Computed values

At the r2SCAN meta-GGA level, Fr2PtF6 (P-3m1) shows a volume of 20 Å³ per atom.

According to r2SCAN meta-GGA, CsUTiTe5 (Pmma) (+0.8% biaxial strain in the (001) plane) has a net magnetic moment μ of 0.3 μ_B/atom.

According to r²SCAN+rVV10, Fm-3m Ca(111) on P-3m1 CaCd2P2(0001) has a shortest distance across the interface of 2.71 Å and an interface dipole of -0.64 eV.

At the r2SCAN meta-GGA level, BeSe (P4_2/mnm) (at T = 600 K) shows a frequency at which the normalised accumulated lattice thermal conductivity for 100 nm crystallites reaches 50% of 112 cm-1 and a frequency at which the normalised accumulated lattice thermal conductivity for 100 nm crystallites reaches 90% of 174 cm-1.